Computed values

zirconium vanadium sulfide (ZrV4S8) (P6_3/mmc) by DFT (r2SCAN) -> pressure derivative of the band gap -17.2 meV/GPa, calculated dE_g/d ln V 1.16 eV, calculated direct-gap volume deformation potential aV 0.94 eV, slope of ln(magnetic moment) vs. ln(volume) 6.08, bulk modulus (K) 67.4 GPa
C20H10CoN12 (P-1) by r2SCAN+rVV10 -> pressure derivative of the band gap -36.5 meV/GPa, calculated dE_g/d ln V 0.49 eV, calculated direct-gap volume deformation potential aV 0.41 eV, slope of ln(magnetic moment) vs. ln(volume) -0.03, bulk modulus (K) 13.4 GPa